Computed values

Q: What does DFT-r2SCAN give for ScRh4CuAl2 [P4/mmm, no. 123]?
A: The real part of the dielectric function at 633 nm is 6.5 and the ε2 at 633 nm is 20.

Task: estimate the DFT-r2SCAN result for Ru2Zn2Ge [P4/mbm, no. 127].
Answer: real part of the dielectric function at 633 nm 8.3 and ε2 at 633 nm 15

Task: estimate the DFT-r2SCAN result for CaMgIrGe2 [I-4m2].
Answer: real part of the dielectric function at 633 nm 2.8 and ε2 at 633 nm 12

Task: estimate the DFT-r2SCAN result for VFeRuGa [F-43m].
Answer: real part of the dielectric function at 633 nm 18 and ε2 at 633 nm 53

Q: What does DFT-r2SCAN give for Nb4Ir5Al [P4/mmm, no. 123]?
A: The real part of the dielectric function at 633 nm is 13 and the ε2 at 633 nm is 22.

Q: What does DFT-r2SCAN give for ThB12 [Fm-3m]?
A: The real part of the dielectric function at 633 nm is 9.0 and the ε2 at 633 nm is 4.6.

Q: What does DFT-r2SCAN give for Ca3Cu7Ga2 [R-3m, no. 166]?
A: The real part of the dielectric function at 633 nm is -12 and the ε2 at 633 nm is 12.

Q: What does DFT-r2SCAN give for LaAg2Al5 [Immm, no. 71]?
A: The real part of the dielectric function at 633 nm is 1.0 and the ε2 at 633 nm is 34.

Q: What does DFT-r2SCAN give for beta-Ni3Sb [Fm-3m, no. 225]?
A: The real part of the dielectric function at 633 nm is -2.0 and the ε2 at 633 nm is 8.1.

Task: estimate the DFT-r2SCAN result for Sc6Ru5Ge [Immm, no. 71].
Answer: real part of the dielectric function at 633 nm 0.51 and ε2 at 633 nm 14

Task: estimate the DFT-r2SCAN result for BaPt3In4 [R-3m, no. 166].
Answer: real part of the dielectric function at 633 nm -13 and ε2 at 633 nm 19

Task: estimate the DFT-r2SCAN result for FeHC5O4 [C2/m, no. 12].
Answer: real part of the dielectric function at 633 nm 4.1 and ε2 at 633 nm 0.46

Q: What does DFT-r2SCAN give for HfZrCu4Al2 [P-6m2, no. 187]?
A: The real part of the dielectric function at 633 nm is 9.7 and the ε2 at 633 nm is 20.

Task: estimate the r²SCAN+U result for SrFeF6 [R-3m, no. 166].
Answer: real part of the dielectric function at 633 nm 2.8 and ε2 at 633 nm 1.0

Q: What does DFT-r2SCAN give for Sc2Mg2Hf [I4/mmm, no. 139]?
A: The real part of the dielectric function at 633 nm is -7.5 and the ε2 at 633 nm is 21.

Q: What does DFT-r2SCAN give for YAg2Sb2 [Cmcm, no. 63]?
A: The real part of the dielectric function at 633 nm is 0.52 and the ε2 at 633 nm is 14.

Task: estimate the DFT-r2SCAN result for Y2RhP [Amm2].
Answer: real part of the dielectric function at 633 nm 6.9 and ε2 at 633 nm 16

Task: estimate the DFT-r2SCAN result for Y2TiRh4As3 [P-4m2, no. 115].
Answer: real part of the dielectric function at 633 nm 10 and ε2 at 633 nm 20

Task: estimate the DFT-r2SCAN result for Sc6Rh5Au [Cmmm, no. 65].
Answer: real part of the dielectric function at 633 nm -5.0 and ε2 at 633 nm 9.3

Task: estimate the DFT-r2SCAN result for BaRhSn [P213].
Answer: real part of the dielectric function at 633 nm -0.35 and ε2 at 633 nm 18

Task: estimate the DFT-r2SCAN result for NbMoNi6 [Pmm2].
Answer: real part of the dielectric function at 633 nm 8.0 and ε2 at 633 nm 40

Task: estimate the DFT-r2SCAN result for Pd5Ge [C2/m, no. 12].
Answer: real part of the dielectric function at 633 nm -7.0 and ε2 at 633 nm 17

Task: estimate the DFT-r2SCAN result for Ba2Pd6AuSi [C2/m].
Answer: real part of the dielectric function at 633 nm 1.9 and ε2 at 633 nm 20

Q: What does DFT-r2SCAN give for Sr2LaPtO6 [Fm-3m, no. 225]?
A: The real part of the dielectric function at 633 nm is 3.4 and the ε2 at 633 nm is 1.3.

Task: estimate the r²SCAN+rVV10 result for CaLa2ZnN [P4/mmm, no. 123].
Answer: real part of the dielectric function at 633 nm 0.21 and ε2 at 633 nm 12

Task: estimate the DFT-r2SCAN result for BaCuAl [Pnma].
Answer: real part of the dielectric function at 633 nm -3.7 and ε2 at 633 nm 14

Q: What does DFT-r2SCAN give for BaCuAl2 [Cmcm]?
A: The real part of the dielectric function at 633 nm is 1.7 and the ε2 at 633 nm is 17.

Q: What does DFT-r2SCAN give for YZr2Zn6 [P6/mmm, no. 191]?
A: The real part of the dielectric function at 633 nm is -3.9 and the ε2 at 633 nm is 14.

Task: estimate the r²SCAN+rVV10 result for Sr2CaYTe4 [P2/m].
Answer: real part of the dielectric function at 633 nm 4.4 and ε2 at 633 nm 0.76

Task: estimate the DFT-r2SCAN result for ScMgCu2 [P4/mmm, no. 123].
Answer: real part of the dielectric function at 633 nm -4.7 and ε2 at 633 nm 15

Q: What does DFT-r2SCAN give for Ta2IrB2 [Immm, no. 71]?
A: The real part of the dielectric function at 633 nm is 0.12 and the ε2 at 633 nm is 24.

Q: What does DFT-r2SCAN give for Zr2Ti3Ru [R-3m]?
A: The real part of the dielectric function at 633 nm is 5.4 and the ε2 at 633 nm is 27.